Calculated properties

Hf<sub>2</sub>IrMn<sub>3</sub> (R-3m), ε<sub>biax</sub> = -2% in the (11-20) plane | r2SCAN meta-GGA (remark: not the ground state) | strain perpendicular to the (11-20) plane 0.928 %
C<sub>14</sub>H<sub>9</sub>Fe<sub>2</sub>O<sub>7</sub>PS<sub>2</sub> (P-1) | r2SCAN+rVV10 | 3d orbital population per Fe atom (occupied states) 6.9 | Fe 3d-band center vs. VBM (occupied states) -1.64 eV | 1s orbital population per H atom (occupied states) 0.7 | H 1s-band center vs. VBM (occupied states) -5.60 eV | 2p orbital population per C atom (occupied states) 2.6 | C 2p-band center vs. VBM (occupied states) -4.95 eV